Simulation summary

formula	space group	theory	unit-cell volume [Å³]	number of atoms in the cell
BaSrY2O5	P1	r²SCAN	151.0	9